Computed values

| crystal | symmetry | theory | unit cell volume [Å³] | number of atoms in the cell |
|---|---|---|---|---|
| hexagonal CoCu | P6̄m2 | SevenNet-0 (machine-learned potential) | 22.87 | 2 |